r2SCAN with HSE06 band edges gives N_O in M'-lutetium orthotantalate (site 4g at 0.27 0.43 -0.0) (remark: further charges may be stable) a ZPL (e⁻ capture at q = 0) of 3.85 eV, a reorganisation energy λ for electron capture by a centre of charge 0 of 1.17 eV, a mean energy of the phonons coupled to electron capture by a center of charge 0 of 57 meV, a lower-bound estimate of the Huang–Rhys parameter S for electron trapping in charge state 0 of 20.5 and a PL peak position for radiative electron capture by the 0 charge state of 2.68 eV.

r2SCAN+U predicts that ZnMo₂O₄ [Fd3̄m, No. 227] has a net magnetic moment μ of 0.0 μB per atom.

r2SCAN with HSE06 band edges predicts that Cl_O in sodium hydrogen phosphoramidate [P6₃, No. 173] has a zero-phonon line for hole capture in charge state -1 of 4.19 eV, a relaxation energy for hole capture in charge state -1 of 1.41 eV, a mean phonon energy E_ph for capture of a hole by the -1 charge state of 109 meV, a classical activation energy for non-radiative capture of a hole by the defect with charge -1 of 1.37 eV, a luminescence band maximum for radiative capture of a hole by the defect with charge -1 of 2.78 eV and an emission linewidth at 300 K for hole capture by the -1 charge state of 0.94 eV.

r2SCAN+U gives NiPt₃O₆ [Pbam, No. 55] an enthalpy of formation of -0.8 eV per atom.

r2SCAN+rVV10 gives LaMgGeBr [R-3m] a shear modulus μ of 21.3 GPa, a Young's modulus of 52.3 GPa, a ν of 0.23, a calculated density of 4.56 g/cm3, a B of 27.9 GPa and a Ranganathan–Ostoja-Starzewski anisotropy index of 1.4.

r2SCAN gives La7Ru2Ge2 [Imm2] a bare conduction-electron plasma energy E_p of 1.60 eV, a minimum principal-axis bare plasma energy ħω_p,min of 1.00 eV, a first (lowest) plasmon energy of 11.19 eV, a fraction of incident sunlight absorbed by an opaque specimen of 44 %, a VLT (10 nm film) of 19 % and an energy width ΔE of the hyperbolic window of 0.00 eV.

r2SCAN gives LaPdCuAu [R3m] an ε′(633 nm) of -5.3 and an imaginary part of the dielectric function at 633 nm of 17.

r2SCAN+rVV10 predicts that KEuGeSe₄ [P2₁/m, No. 11] has a volume of 28 Å3/atom.

r2SCAN0 predicts that FeTeCl₇ [P1, No. 1] (at 4 GPa) has a maximum local spin moment of 4.051 μ_B.

r2SCAN shifted to the HSE06 gap predicts that Na₂CaPd₂O₆ [C2/m, No. 12] has a refractive index at 589 nm normal to the ab plane of 2.25, a b-axis refractive index at 589 nm of 2.62 and a refractive index for 589 nm light polarised parallel to the a-axis of 2.62.

N12 gives Ag₃AuInSn [P3m1, No. 156] (on the lattice of Pd3AuInSn) an average DOS within approximately ±0.2 eV of the Fermi level of 0.303 states/eV per atom.

r2SCAN+rVV10 predicts that Tl₃Pu₃HfS₈ [R3̄m, No. 166] has a Pu-site μ_spin magnitude (incl. SOC) of 4.53 μ_B.